DFT results

Within HSE06, HgZn₂BeO₄ (space group Pmn2₁) is found to have a volume of the unit cell of 182.4 Å³ and a number of formula units Z of 2.

V₃Mo₂ (space group R-3m) was studied in AM05, where its volume of the unit cell (hexagonal axes, 15 atoms) equals 206.8 Å³ and its volume per atom equals 13.79 Å³.

Within RPBE, indium suboxide (space group Pn-3m) is found to have a volume of the unit cell of 139.8 Å³ and a number of formula units Z of 2.

Ba4Li3AgP4 (space group Imm2) was studied in PBEsol, where its volume of the unit cell (24 atoms) equals 593.5 Å³.

Ti12Ir2CuNi (space group Fm-3) was studied in PBEsol, where its volume of the unit cell (64 atoms) equals 957.3 Å³.

AuPO₂ (space group R-3m) was studied in PET-OMat-S (machine-learned potential), where its volume of the unit cell (hexagonal axes, 12 atoms) equals 160.4 Å³.

Within r2SCAN, MgTiZnGa (space group Pmmm) is found to have a volume of the unit cell (Z = 1) of 63.98 Å³ and a volume per atom of 15.99 Å³.

AlB₇P₈ (space group Imm2) was studied in GFN1-xTB (tight binding), where its volume of the unit cell (32 atoms) equals 527.7 Å³ and its volume per atom equals 16.49 Å³.

InB5N5P (space group P3m1) was studied in rev-vdW-DF2, where its volume of the unit cell equals 118.9 Å³ and its number of formula units Z equals 1.

Cs2MnVS4 (space group Fddd) was studied in r2SCAN+rVV10, where its volume of the unit cell (64 atoms) equals 1917 Å³.

TiNbMo₂ (space group Imm2) was studied in PBE, where its volume of the unit cell (8 atoms) equals 131.5 Å³ and its volume per atom equals 16.44 Å³.

Within r2SCAN, Ti2O3 (space group Immm) is found to have a volume of the unit cell of 105.3 Å³ and a number of formula units Z of 2.

Within PBEsol, CdHgSe₂ (space group P3m1) is found to have a volume of the unit cell of 114.2 Å³ and a number of formula units Z of 1.

BaAgSb (space group P6₃/mmc) was studied in PBE, where its volume of the unit cell (6 atoms) equals 193.4 Å³ and its volume per atom equals 32.24 Å³.

Within MACE-MPA-0 (machine-learned potential), MnPd₂PtO₆ (space group Cmmm) is found to have a volume of the unit cell of 234.2 Å³, a number of formula units Z of 2 and a volume per atom of 11.71 Å³.

Mo2SiO5 (space group P-62m) was studied in r2SCAN, where its volume of the unit cell (16 atoms) equals 192.0 Å³.